C$_4$H$_9$NO$_4$Te (space group Pc) / r²SCAN+D4 / computed energy band gap 3.63 eV